Calculated properties

With r²SCAN+U, we obtain for MnLiPO<sub>4</sub> (Pna2<sub>1</sub>) a volume of the conventional unit cell (28 atoms) of 350.8 Å³.

Calculations on NbLiO<sub>3</sub> (P4mm) with DFT-PBEsol yield a volume of the conventional unit cell of 61.91 Å³ and a number of atoms in the cell of 5.

Calculations on NbHf<sub>4</sub>C<sub>3</sub>N<sub>2</sub> (Imm2) with DFT-r2SCAN yield a volume of the conventional unit cell (Z = 2) of 237.1 Å³.

With r²SCAN+rVV10, we obtain for TiSn2S4Se2 (P-3m1) a volume of the conventional unit cell (Z = 1) of 206.6 Å³.

With PET-MAD-S 1.6 (machine-learned potential), we obtain for Cu<sub>5</sub>Ir (R32) a volume of the conventional unit cell (hexagonal axes) of 217.0 Å³, a number of formula units Z of 3 and a volume per atom of 12.05 Å³.

Calculations on K<sub>3</sub>ClBr<sub>2</sub> (P-3m1) with DFT-HSE06 yield a volume of the conventional unit cell of 211.6 Å³ and a number of atoms in the cell of 6.

With PBE+D3, we obtain for bct Sn (I4/mmm) a volume of the conventional unit cell of 55.67 Å³ and a number of atoms in the cell of 2.

With DFT-r2SCAN, we obtain for Ru<sub>6</sub>Dy<sub>2</sub>Ca<sub>3</sub>NaSi<sub>6</sub> (P4mm) a volume of the conventional unit cell (18 atoms) of 369.5 Å³.